Computed values

We ran vdW-DF3-opt2 on hexagonal CsAs₄O₆I [P6/mmm, #191] and found that its cell volume V is 238.2 Å³ and its number of atoms in the cell is 12.
We ran vdW-DF2 on YRh2Sn [I4/mmm] and found that its cell volume V (8 atoms) is 161.4 Å³.
We ran r2SCAN on NiAs-type SnCu and found that its cell volume V is 74.32 Å³ and its number of formula units Z is 2.
We ran r2SCAN on rhombohedral In₂B₂P₃As [R3m, #160] and found that its cell volume V (hexagonal axes) is 450.4 Å³ and its number of atoms in the cell is 24.